compound, symmetry, method, result
Ti8C3N2, "C2/m, monoclinic", DFT-r2SCAN, unit-cell volume 312.8 Å³; number of formula units Z 2
rubidium silver iodide RbAgI2, "P-3m1, trigonal", DFT-PBE, volume of the conventional unit cell 155.3 Å³; number of formula units Z 1
BaFCl, "P4/nmm, tetragonal", DFT (LDA), volume of the conventional unit cell (Z = 2) 130.4 Å³; volume per atom 21.74 Å³
TaMoCN, "R3m, rhombohedral", DFT-PBE, unit cell volume (hexagonal axes) 130.3 Å³; number of atoms in the cell 12; volume per atom 10.85 Å³